| Crystal | Space group | Case | Functional | Remark | Theoretical energy gap [eV] | measured |
|---|---|---|---|---|---|---|
| hexagonal COScY | P6_3mc | on the lattice of YAlCO | ωB97X | - | 7.22 | - |
| layered CoLiO2 | R-3m | on the r2SCAN+U structure | LC-ωPBE | - | 9.62 | - |
| trigonal Mg4O9Ta2 | P3c1 | - | HSE06@PBE | - | 6.16 | - |
| NaErP4O12 | P21/c | - | HSE06 | 4f levels left out | 7.69 | - |
| orthorhombic AgF8Li2Sn | Cmmm | - | HSE06 | - | 3.06 | - |
| orthorhombic AlCrHf | Amm2 | - | r2SCAN | - | 0.00 | - |
| rhombohedral As2CdCs2K2 | R-3m | - | HSE06 | - | 1.20 | - |
| rhombohedral INaPbS | R3m | - | HSE06 | - | 2.92 | - |
| orthorhombic InSn | Pmmn | (001)-oriented surface, 13.4 Å film | r2SCAN+SOC | - | 0.00 | bulk InSn (phase not stated): band gap 0 eV (a metal, no gap) |
| monoclinic BiO4Sc | C2/c | - | HSE06 | - | 2.54 | - |
| monoclinic CrNp2Te6Tl3 | C2/m | - | HSE06 | - | 0.00 | - |
| monoclinic Al2As3BIn2P2 | Cm | - | mBJ | - | 0.82 | - |